DFT results

InSbSe (Pm, no. 6); r2SCAN+rVV10; volumetric mass density: 5.23 g/cc; energy above the convex hull of competing phases: 29 meV per atom; atomisation energy per atom: 3.12 eV atom⁻¹
amorphous Si₀.₄₆Al₀.₄₄Ti₀.₁O₁.₂₇₃N₀.₃₃₈; a learned potential; specific mass: 2.758 g/cc; total atomic number density: 79.312 atoms/nm³; average cation CN: 4.226